First-principles data

Crystal & Symmetry & Functional & Magnetic moment [μB per formula unit] \\
\hline
MoMnSi & Amm2, orthorhombic & r2SCAN & 0.00 \\